Within r²SCAN, the (101̄0) facet of CaCu5-type NdPt₅ (terminated by NdPt over Pt) is found to have an electron work function of 3.63 eV.